{"compound": "Nb3Te2", "space_group": "I4/mmm", "method": "PBEsol+DMFT", "electronic heat capacity coefficient γ [mJ/(mol K²)]": 5.965}
{"compound": "W2Co3Cu", "space_group": "R-3m", "method": "PBEsol+DMFT", "electronic heat capacity coefficient γ [mJ/(mol K²)]": 38.970}
{"compound": "Na2Pd3", "space_group": "C2/m", "method": "PBEsol+DMFT", "electronic heat capacity coefficient γ [mJ/(mol K²)]": 4.985}
{"compound": "L12 NiAu3", "space_group": "Pm-3m", "method": "PBEsol+DMFT", "electronic heat capacity coefficient γ [mJ/(mol K²)]": 11.644}
{"compound": "TiVFeCo", "space_group": "F-43m", "method": "PBEsol+DMFT", "electronic heat capacity coefficient γ [mJ/(mol K²)]": 35.292}
{"compound": "SrCoMgGa2", "space_group": "P4/mmm", "method": "PBEsol+DMFT", "electronic heat capacity coefficient γ [mJ/(mol K²)]": 13.005}
{"compound": "Mo2WVSe5Te3", "space_group": "Pm", "system": "at 4.5 GPa", "method": "PBEsol+DMFT", "electronic heat capacity coefficient γ [mJ/(mol K²)]": 11.82}
{"compound": "RuCo6", "space_group": "C2/m", "system": "+1% (100) biaxial strain", "method": "PBEsol+DMFT", "electronic heat capacity coefficient γ [mJ/(mol K²)]": 64.743}
{"compound": "AgNi4Sn", "space_group": "F-43m", "method": "PBEsol+DMFT", "electronic heat capacity coefficient γ [mJ/(mol K²)]": 27.660}
{"compound": "V4AuSiC2", "space_group": "P-6m2", "method": "PBEsol+DMFT", "electronic heat capacity coefficient γ [mJ/(mol K²)]": 14.488}
{"compound": "Ni2AlB2", "space_group": "Cmmm", "method": "PBEsol+DMFT", "electronic heat capacity coefficient γ [mJ/(mol K²)]": 2.765}
{"compound": "IrRh2Co4(100) slab", "space_group": "C2/m", "system": "slab thickness = 8.5 Å", "method": "PBEsol+DMFT", "electronic heat capacity coefficient γ [mJ/(mol K²)]": 81.55}
{"compound": "Mo2Ir", "space_group": "I4/mmm", "method": "PBEsol+DMFT", "remark": "doubtful: differences from other cells or methods may come from unequal k-meshes, smearings or other settings", "electronic heat capacity coefficient γ [mJ/(mol K²)]": 4.161}
{"compound": "MoRu2Al6", "space_group": "Fmmm", "method": "PBEsol+DMFT", "electronic heat capacity coefficient γ [mJ/(mol K²)]": 15.750}
{"compound": "Co2N", "system": "thin (100)-oriented layer, t ≈ 8 Å, outermost Co atoms replaced with Zn", "method": "PBEsol+DMFT", "electronic heat capacity coefficient γ [mJ/(mol K²)]": 14.001}
{"compound": "Ti4AsSiN2", "space_group": "P-6m2", "method": "PBEsol+DMFT", "electronic heat capacity coefficient γ [mJ/(mol K²)]": 9.408}
{"compound": "LaPdAs2", "space_group": "R-3m", "method": "PBEsol+DMFT", "electronic heat capacity coefficient γ [mJ/(mol K²)]": 5.308}
{"compound": "IrCuN4", "space_group": "Cmmm", "method": "PBEsol+DMFT", "remark": "doubtful: the run may have ended in a false, metastable or unconverged electronic or spin state", "electronic heat capacity coefficient γ [mJ/(mol K²)]": 9.780}
{"compound": "BaYPdNiO5", "space_group": "P4mm", "method": "PBEsol+DMFT", "electronic heat capacity coefficient γ [mJ/(mol K²)]": 16.290}
{"compound": "HfNbTaTiC4", "space_group": "P-1", "method": "PBEsol+DMFT", "electronic heat capacity coefficient γ [mJ/(mol K²)]": 5.600}
{"compound": "TaCo2Sb2", "space_group": "P-3m1", "method": "PBEsol+DMFT", "electronic heat capacity coefficient γ [mJ/(mol K²)]": 9.410}
{"compound": "RuN4", "space_group": "P-1", "method": "PBEsol+DMFT", "electronic heat capacity coefficient γ [mJ/(mol K²)]": 3.240}
{"compound": "Co3CuAl4", "space_group": "P2/m", "system": "under uniaxial strain of +1.2% in the [001] direction", "method": "PBEsol+DMFT", "electronic heat capacity coefficient γ [mJ/(mol K²)]": 15.104}
{"compound": "Fe3B", "space_group": "Pnma", "method": "PBEsol+DMFT", "electronic heat capacity coefficient γ [mJ/(mol K²)]": 43.92}
{"compound": "Ta6RhSb", "space_group": "P-4m2", "method": "PBEsol+DMFT", "electronic heat capacity coefficient γ [mJ/(mol K²)]": 13.616}
{"compound": "Ti4C5", "space_group": "I4/m", "method": "PBEsol+DMFT", "electronic heat capacity coefficient γ [mJ/(mol K²)]": 7.992}
{"compound": "BaIrRhO6", "space_group": "P312", "system": "uniaxial ε_[0001] = +1%, ε_⊥ = 0", "method": "PBEsol+DMFT", "electronic heat capacity coefficient γ [mJ/(mol K²)]": 8.127}
{"compound": "TiAlSe3", "space_group": "Pnma", "method": "PBEsol+DMFT", "electronic heat capacity coefficient γ [mJ/(mol K²)]": 27.615}
{"compound": "TiAlO3", "space_group": "R-3", "system": "+0.5% (0001) biaxial strain", "method": "PBEsol+DMFT", "electronic heat capacity coefficient γ [mJ/(mol K²)]": 24.485}
{"compound": "ordered TaMo1.5W0.5", "space_group": "Cmmm", "method": "PBEsol+DMFT", "electronic heat capacity coefficient γ [mJ/(mol K²)]": 3.522}
{"compound": "CoPdZrSi2", "space_group": "F222", "method": "PBEsol+DMFT", "electronic heat capacity coefficient γ [mJ/(mol K²)]": 10.325}
{"compound": "rhombohedral V2O3", "system": "[0001], [11-20] shear strain component = +3.38%", "method": "PBEsol+DMFT", "electronic heat capacity coefficient γ [mJ/(mol K²)]": 77.30}